DFT results

1. SnGe5C2 (Pmm2): PET-OMat-S (machine-learned potential) (remark: without LO-TO splitting) highest zone-center phonon 650 cm-1
2. Sc₃Sb₂Se (No. 164): PBEsol (remark: without LO-TO splitting) highest zone-center phonon 238 cm-1